Calculated properties

GaSbSe3 in Pnma was studied in PET-OMat-S+D3(BJ) (machine-learned potential), where its unit cell volume (Z = 4) equals 533.9 Å³.
lutetium copper tin selenide (Lu3CuSnSe7) in P63 was studied in MACE-MPA-0 (machine-learned potential) (remark: doubtful), where its unit cell volume equals 569.7 Å³, its number of formula units Z equals 2 and its volume per atom equals 23.74 Å³.
Within HSE06, SrO in P63/mmc is found to have a unit cell volume of 136.0 Å³ and a number of atoms in the cell of 8.
Within r2SCAN, BaAg in Pnma is found to have a unit cell volume of 289.1 Å³, a number of atoms in the cell of 8 and a volume per atom of 36.14 Å³.
Sr7CaIn2Bi2 intermetallic in Fmm2 was studied in r2SCAN, where its unit cell volume (48 atoms) equals 1929 Å³.
Cs2CeCl6 in Fm-3m was studied in r²SCAN+rVV10, where its unit cell volume equals 1157 Å³ and its number of formula units Z equals 4.
Within LDA, tin germanide (SnGe13) in Cm is found to have a unit cell volume of 632.0 Å³, a number of formula units Z of 2 and a volume per atom of 22.57 Å³.
Y4NiPd3Si2 in Cm was studied in PET-OMat-S (machine-learned potential), where its unit cell volume equals 395.6 Å³ and its number of formula units Z equals 2.